DFT results

| Crystal | Space group | Theory | Result |
|---|---|---|---|
| Sc5NSe4 | I4/m | r2SCAN meta-GGA | unit cell volume 375.0 Å³; number of formula units Z 2 |
| monoclinic Pb₂CdSe₂Te | Cm, #8 | MACE-MPA-0 (machine-learned potential) | unit cell volume 355.3 Å³; number of atoms in the cell 12 |
| monoclinic magnesium tin nitride (MgSnN₂) | Cm, #8 | vdW-DF2 | unit cell volume (16 atoms) 240.2 Å³ |
| tetragonal titanium silicide (Ti₃Si) | I4/mmm, #139 | PET-OMat-S (machine-learned potential) | unit cell volume (Z = 2) 125.6 Å³ |